Crystal  Symmetry  System  Method  Remark  Result  experimental value
hexagonal Nb2Co3Ge  P63/mmc, no. 194  -  r²SCAN  -  hyperbolic bandwidth 0.00 eV; mean interband ε″ (800–2500 nm) 50  -
hexagonal LaCo3CuC  P6/mmm, no. 191  -  MACE-MPA-0 (machine-learned potential)  -  lowest Γ-point phonon frequency excluding acoustic modes (imaginary reported as negative) 48.06 cm^-1  -
orthorhombic CdSiN2  Pmc21, no. 26  -  r²SCAN  -  shear modulus of elasticity 85 GPa; E 221 GPa  -
FeAlO3  R-3  -  HSE06  -  maximum magnitude of the atomic-sphere moment μ(Fe) 3.99 Bohr magnetons; maximum magnitude of the atomic-sphere moment μ(O) 0.19 Bohr magnetons  -
hexagonal Ni3In2Bi  P6/mmm, no. 191  -  SevenNet-0 (machine-learned potential)  -  formation energy -0.12 eV per atom  -
tetragonal HfIr2Si2  I4/mmm, no. 139  -  r²SCAN  -  lowest Γ-point phonon frequency excluding acoustic modes (imaginary reported as negative) 76.35 cm^-1  -
Pb3P2Se6  P-3  +1% uniaxial strain along [1-100]  SCAN0  -  calculated E_g 2.08 eV  -
orthorhombic ordered Mg0.75Hg0.25Se  Pmm2, no. 25  -  PBEsol  -  formation energy -0.95 eV per atom  -
WSi  -  (101)-cut slab, slab thickness of about 11 Å  PBEsol  -  workfunction 4.80 eV  -
orthorhombic ZrMo2O8  -  electron carriers  r²SCAN + spin-orbit coupling  -  thermopower at 300 K for a doping level of 1e+18 cm⁻³ -490 uV/K; thermopower at 300 K for a doping level of 1e+19 cm⁻³ -294 uV/K; thermopower at 300 K for a doping level of 1e+20 cm⁻³ -121 uV/K; thermopower at 300 K for a doping level of 1e+21 cm⁻³ -29 uV/K  -
WFe2  P63/mmc  -  r²SCAN  -  average second-order on-site IFC of W atoms 160 N/m; average second-order on-site IFC of Fe atoms 227 N/m  -
antifluorite Mg2C  -  magnesium self-interstitial  r²SCAN with HSE06 band edges  further charges may be stable  (+/2+) thermodynamic transition level above the valence band edge 1.33 eV; (+/2+) thermodynamic transition level below the conduction band edge 0.06 eV; (0/+) thermodynamic transition level above the valence band edge 1.38 eV; (0/+) thermodynamic transition level below the conduction band edge 0.02 eV  -
Ti4As3  I-43d  (211) surface  r²SCAN  -  surface energy γ 1.45 J/m2  -
tetragonal ordered CuIn0.5Al0.5S2  I-42m, no. 121  calculated at 600 K  r²SCAN  -  lattice thermal conductivity κ_L in the a direction 3.1 W/m·K; lattice thermal conductivity along [010] 3.1 W/m·K; κ_ph ∥ c 2.6 W/m·K  -
monoclinic Ba8AuO2  C2/m, no. 12  -  r²SCAN+rVV10  metallic, and in good metals electrons carry most of the heat  B/G 2.13; longitudinal sound velocity 2.03 km/s; shear sound velocity 1.09 km/s; mean sound velocity v_m 1.22 km/s; Debye temperature 98 K; minimum lattice thermal conductivity 0.17 W/m·K  -
Sc4CSn2  I4/mmm  (001) surface, 14.8 Å film  r²SCAN  -  surface energy γ 0.66 J/m2  -
tetragonal Pd5AuIn4  P4/mmm, no. 123  (100) in-plane biaxial strain of +3%, no out-of-plane cell relaxation  PBEsol+DMFT  -  largest persistent d-electron local moment in the paramagnet 0.014 Bohr magnetons; instantaneous d-shell moment (maximum over sites) 0.631 Bohr magnetons; effective mass enhancement 1.006  -
WP4O12  C2/m  -  r²SCAN+U  -  magnetization M 0.00 μ_B/atom  -
B3 AlSb  -  electron carriers  HSE06 + spin-orbit coupling  -  thermopower at 300 K for a doping level of 1e+18 cm⁻³ -520 uV/K; thermopower at 300 K for a doping level of 1e+19 cm⁻³ -324 uV/K; thermopower at 300 K for a doping level of 1e+20 cm⁻³ -141 uV/K; thermopower at 300 K for a doping level of 1e+21 cm⁻³ -56 uV/K  -
InNbS4  P2/c  -  HSE06  -  density ρ 4.325 g cm⁻³; nearest-neighbor distance averaged over all atoms 2.401 Å; a 5.720 Å; unit-cell parameter b 7.308 Å; c-axis length 6.174 Å; lattice parameter β (conventional cell) 91.47 °  -
cubic Na2PtH6  Fm-3m, no. 225  -  r²SCAN  -  electron DOS mass m_de 0.89 mₑ; CB effective density of states at 300 K 2.1e+19 cm⁻³; energy separation between the two lowest conduction bands 3.68 eV; m_h* 1.2 mₑ; hole density-of-states effective mass 9.1 mₑ; hole effective density of states (Nv) at 300 K 6.9e+20 cm⁻³  -
monoclinic InGa2MoO6  C2/c, no. 15  -  r²SCAN+U  -  distance to the convex hull 17 meV/atom; density ρ 6.10 g cm⁻³  -
hexagonal Cr2Mo2N3  P63/mmc, no. 194  -  r²SCAN  -  formation energy -0.60 eV per atom  -
CaAgAuSi2  I-4m2  -  r²SCAN  -  bare intraband plasma frequency ħω_p 5.57 eV; minimum principal-axis bare plasma energy ħω_p,min 5.24 eV; position of the lowest plasmon resonance 14.06 eV; −ε′/ε″ (633 nm) 0.03; solar absorptance of an opaque sample 45 %; light transmittance τ_v of a 10 nm layer 43 %  -
tetragonal Cd12Ge17B8O58  P-4, no. 81  -  revTPSS  -  calculated E_g 2.05 eV  Cd12Ge17B8O58 (phase not stated): band gap = 4.27 eV (powder)
hexagonal ScWCN  P63mc, no. 186  -  r²SCAN  -  average volume per atom 10.6 A^3/atom  -
R-3m Ba2PCl(10-14) on C2/m Sc2Si2O7(010)  -  -  r²SCAN+rVV10  -  work of separation 1.24 J/m2; minimum distance across the interface d_min 2.51 Å; interfacial dipole shift 0.118 eV  -
orthorhombic TaW7  Immm, no. 71  -  EAM (force field)  -  average volume per atom 16.1 A^3/atom  -
Lu2CuB4O10  P21/c  -  HSE06  -  maximum magnitude of the atomic-sphere moment μ(Cu) 0.75 Bohr magnetons  -
trigonal SrMn2F6  P-31m, no. 162  -  r²SCAN+U  -  shear modulus of elasticity 23 GPa; E 62 GPa  -
monoclinic Cs2SiTe4  C2/m, no. 12  -  r²SCAN+rVV10  -  stiffness coefficient c44 2.8 GPa; stiffness coefficient c55 8.5 GPa; stiffness coefficient c66 3.1 GPa; stiffness coefficient c15 1.9 GPa; stiffness coefficient c25 0.3 GPa; stiffness coefficient c35 -3.1 GPa  -
zinc-blende InP  -  phosphorus vacancy defect adjacent to nitrogen incorporated on the phosphorus sublattice  HSE06  -  (+/3+) thermodynamic transition level above the valence band edge 0.31 eV; (+/3+) thermodynamic transition level below the conduction band edge 1.04 eV; (−/+) thermodynamic transition level above the valence band edge 1.03 eV; (−/+) thermodynamic transition level below the conduction band edge 0.32 eV  -